At the r2SCAN level, Zn5Ga12Al2 (space group C2/m) shows a states at the Fermi level per eV per atom of its element (Zn 3d) of 0.014, a states at the Fermi level per eV per atom of its element (Ga 4s) of 0.068, a states at the Fermi level per eV per atom of its element (Ga 4p) of 0.30 and a states at the Fermi level per eV per atom of its element (Al 3p) of 0.26.
According to r2SCAN, BLaSi$_2$Tc$_2$ (space group P4/mmm, #123) has a states at the Fermi level per eV per atom of its element (La 5d) of 0.28, a states at the Fermi level per eV per atom of its element (La 4f) of 0.034, a states at the Fermi level per eV per atom of its element (Tc 4d) of 0.61, a states at the Fermi level per eV per atom of its element (Si 3p) of 0.093 and a states at the Fermi level per eV per atom of its element (B 2p) of 0.010.
At the r2SCAN level, CeMgSn (space group Pnma, #62) shows a states at the Fermi level per eV per atom of its element (Ce 5d) of 0.56, a states at the Fermi level per eV per atom of its element (Ce 4f) of 0.29, a states at the Fermi level per eV per atom of its element (Sn 5s) of 0.008 and a states at the Fermi level per eV per atom of its element (Sn 5p) of 0.093.
At the r2SCAN level, NiSb$_2$Zr$_6$ (space group P$\bar{6}$2m, #189) shows a states at the Fermi level per eV per atom of its element (Zr 4d) of 0.90, a states at the Fermi level per eV per atom of its element (Ni 3d) of 0.42, a states at the Fermi level per eV per atom of its element (Sb 5s) of 0.007 and a states at the Fermi level per eV per atom of its element (Sb 5p) of 0.071.
At the r2SCAN level, S$_5$Sc$_6$Si (space group C2/m, #12) shows a states at the Fermi level per eV per atom of its element (Sc 3d) of 0.72, a states at the Fermi level per eV per atom of its element (Si 3p) of 0.085 and a states at the Fermi level per eV per atom of its element (S 3p) of 0.058.
According to r2SCAN, CuNiPd$_2$ (space group P4/mmm, #123) has a states at the Fermi level per eV per atom of its element (Ni 3d) of 1.47, a states at the Fermi level per eV per atom of its element (Pd 4d) of 0.52 and a states at the Fermi level per eV per atom of its element (Cu 3d) of 0.21.
At the r2SCAN level, CoFeIr$_4$ (space group Cmc2$_1$, #36) shows a states at the Fermi level per eV per atom of its element (Fe 3d) of 0.67, a states at the Fermi level per eV per atom of its element (Co 3d) of 1.11 and a states at the Fermi level per eV per atom of its element (Ir 5d) of 0.94.
At the r2SCAN level, AuGaMgSc (space group F$\bar{4}$3m, #216) shows a states at the Fermi level per eV per atom of its element (Sc 3d) of 0.48, a states at the Fermi level per eV per atom of its element (Au 5d) of 0.075, a states at the Fermi level per eV per atom of its element (Ga 4s) of 0.032 and a states at the Fermi level per eV per atom of its element (Ga 4p) of 0.33.